TiFeOsGe (F-43m) | DFT-r2SCAN | V/N: 13.1 Å3/atom
CaBiO2Br (I4mm) | optB86b-vdW | density: 6.15 g cm⁻³ | E_compound − E_competing phases: -39 meV/atom
ScWCl₆ (scandium tungsten chloride) (#225) | r2SCAN+rVV10 | density: 3.15 g cm⁻³ | E_compound − E_competing phases: 260 meV/atom | atomisation energy per atom: 4.08 eV/atom
LiZn₄As₃ (lithium zinc arsenide) (#166) | DFT-PBE | magnetic moment: 0.00 Bohr magnetons per atom